Cs3ErNd2S6 (C2/m, no. 12) by r2SCAN+rVV10 → average QTAIM charge of Cs 0.79 e, average QTAIM charge of Nd 1.96 e, average QTAIM charge of Er 1.98 e, average QTAIM charge of S -1.38 e
double perovskite strontium aluminum niobate, N at the O position by HSE06 → (1+/0) defect level above the top of the valence band 1.22 eV, (1+/0) defect level below the bottom of the conduction band 3.30 eV, (0/1-) defect level above the top of the valence band 1.46 eV, (0/1-) defect level below the bottom of the conduction band 3.05 eV
Ca2B8O15 (P-1) by HSE06 → calculated direct gap Eg^dir 3.38 eV
In3BP4 (P-4m2) by PBEsol (remark: doubtful: the gap is so narrow that the bands may be inverted) → average electron effective mass 0.25 m₀
Hf2LaN4 (P21/c, no. 14), ISPIN = 1 by r²SCAN → D_calc 9.50 g cm⁻³, E_coh 6.71 eV atom⁻¹
antiperovskite Ti3InC (Pm-3m) by r²SCAN → heat of formation -0.65 eV atom⁻¹
Bi2Mg4MnTe2 (P3m1, no. 156) by r2SCAN+rVV10 → magnetization M 0.00 μB/atom
Ag2EuKTe4 (P4mm, no. 99) by r2SCAN+rVV10 → site-projected magnetic moment of Eu 6.82 Bohr magnetons
AuLaSn (P63mc, no. 186), (0001) plane strained biaxially by -2% by r²SCAN → ε⊥ (normal to the (0001) plane) 3.518 %
HfRh on AlN(10-10) by r2SCAN with HSE06 band edges (remark: this method failed its lab check) → barrier height ΦBn 3.04 eV, barrier height ΦBp 2.57 eV
AsGa2In4P5 (P3m1, no. 156) by r²SCAN (remark: without LO-TO splitting) → highest Γ-point phonon frequency 366 cm⁻¹
Ba2CaReO6 (P-1) by r²SCAN → θCW 86 K
CdCl8Tl6 (Fm-3m, no. 225) by r2SCAN+rVV10 → E above hull 52 meV/atom, E_coh 2.95 eV atom⁻¹, D_calc 5.38 g cm⁻³, spin-orbit-corrected formation energy per atom -1.145 eV atom⁻¹
Pt2SSe7Sn2 (P1, no. 1), neutral S on the Sn site, supercell of 36 atoms by HSE12s → calculated largest eigenvalue gap in the neighborhood of the Fermi level 1.053 eV, calculated highest occupied to lowest unoccupied eigenvalue gap 1.053 eV
W3Zr4 (P6/mmm, no. 191) by r²SCAN → volume per atom 19.7 Å³ per atom
Al2CaH4O8Si (I41/a, no. 88) by r²SCAN → H–O nearest-neighbor distance 0.96 angstrom, Si–O nearest-neighbor distance 1.64 angstrom, Al–O nearest-neighbor distance 1.86 angstrom, Ca–O nearest-neighbor distance 2.39 angstrom
Mn3Pt4Cu (Pmmm) by r²SCAN → Bader volume averaged over Mn sites 10.0 Å3, Bader volume averaged over Pt sites 18.6 Å3, Bader volume averaged over Cu sites 10.8 Å3
As4In6MgSe4 (F-43m, no. 216) by r2SCAN+rVV10 → B0 47 GPa
BaO6PdSb (P312, no. 149) by r²SCAN → magnetization M 0.11 μB/atom
La5O12V2 (C2, no. 5) by r2SCAN+U → first moment of the normalized lanthanum partial phonon density of states 140 cm⁻¹, first moment of the normalized vanadium partial phonon density of states 328 cm⁻¹, first moment of the normalized oxygen partial phonon density of states 382 cm⁻¹
CaCs2O6Pu (Fm-3m, no. 225) by r2SCAN + SOC → spin splitting of the valence band 0.00 meV, valence-band spin-splitting constant 0.00 eV Å, spin splitting ΔCB 0.00 meV, conduction-band spin-splitting coefficient α 0.00 eV Å
MoNbW8 (P-1, no. 2), (001) plane strained biaxially by -3% by PBEsol → volume per atom 15.3 Å³ per atom
GaInSe3 (Cc, no. 9), bands: hse06, direction: fastest, kelvin: 300, field: 100, length: 50, height: 1.2 by ensemble Monte Carlo (on r2SCAN's valleys corrected by HSE06, with an input set by hand) (remark: with an input chosen by hand) → electron vd,max 1.57 10⁷ cm/s, electric field to reach 90% of the maximum electron drift velocity 24 kV/cm, threshold field Eth for peak electron velocity 31 kV/cm, electron velocity roll-off from the peak field Ep to 2E_p 31 %, electron vd (100 kV/cm) 0.82 10⁷ cm/s, average energy per electron in an electric field of 100 kV/cm 1.039 eV
AsKNaRb (P63mc, no. 186), in the unit cell of RbKNaSb by r²SCAN → strong-absorption edge at α = 10 × 10⁴ cm⁻¹ 1.678 eV, reflectance (589 nm) 37.44 %, index of refraction at 589 nm 2.793, extinction coefficient at 589 nm 1.863, index of refraction at 193 nm 0.921, extinction coefficient at 193 nm 0.598
Au2SiTe4 (I-42m, no. 121) by r2SCAN+rVV10 → occupied Te 5p band center relative to the Fermi level -3.12 eV
Al3AsGaSb3 (Pmm2, no. 25), (100) plane strained biaxially by +1.5% by HSE06 → calculated direct band gap 1.114 eV, strain energy per atom 4.869 meV/atom, mean in-plane normal stress in the tension-positive convention 1.855 GPa
F-43m GaAs(111)B on P-3m1 Pr2O3(0001) by r2SCAN+rVV10 → interface separation energy 0.961 J/m^2, shortest interfacial contact distance 1.83 angstrom, potential step due to the interface dipole 0.901 eV
AlAs5Ga2In2 (Imm2, no. 44) by HSE06 → calculated bandgap energy 1.01 eV
Ge3S5Te (P3m1, no. 156) by rev-vdW-DF2 → volume per atom 20.9 Å³ per atom
HfI2 (P63/mmc, no. 194) by G0W0@r2SCAN → onset of fast impact ionization (II) by conduction electrons in one-shot GW 2.7 eV, calculated G0W0 quasiparticle gap used in the ionisation rate calculation 0.95 eV, hole energy at the onset of rapid impact ionization from G₀W₀ 4.9 eV, G0W0 quasiparticle lifetime of electrons 15 eV above the conduction band minimum 0.50 fs
C14H16N4O3 (P-1, no. 2) by r2SCAN+rVV10 → electron m* at 2° relative to the a axis 3.0 m₀, me* (17° from c*) 5.9 m₀
Al2GaInN4 (Pmm2, no. 25) by PET-OMat-S (machine-learned potential) → heat of formation -0.80 eV atom⁻¹